{"compound": "Heusler Co2ZrSn", "space_group": "Fm-3m, No. 225", "system": "(331)-oriented surface", "method": "r²SCAN", "work function φ [eV]": 3.67}
{"compound": "monolayer α-In2Se3 (tetrahedral In down) on WSi2(110)", "method": "r2SCAN+rVV10", "remark": "the sheet didn't stay whole", "work of separation without relaxation [J/m2]": 1.60, "equilibrium interlayer distance deq [Å]": 2.47, "contact work function [eV]": 4.29, "change in vacuum level upon adsorption of the 2D material [eV]": 0.945}
{"compound": "Cu2 Hg1 Sn1 Te4", "space_group": "I-42m, No. 121", "system": "point defect Mg_Cu", "method": "r2SCAN+rVV10 with HSE06 band edges", "remark": "further charges may be stable", "(+1/0) charge transition level above the VBM [eV]": 0.38, "(+1/0) charge transition level below the CBM [eV]": 0.01}
{"compound": "Cs2CrCl4 (cesium tetrachlorochromate(II))", "space_group": "I4/mmm, No. 139", "method": "r2SCAN+U+rVV10", "fraction of daylight transmitted by a 10-nm-thick film [%]": 99, "hyperbolic spectral bandwidth Δ(ħω) [eV]": 0.31, "mean imaginary dielectric constant ε₂ due to interband transitions at wavelengths of 800 to 2500 nm": 1.1}